At the HSE06 level, Pd9AlIn2 (space group Immm, no. 71) shows a volume of the conventional unit cell of 373.2 Å³, a number of atoms in the cell of 24 and a volume per atom of 15.55 Å³.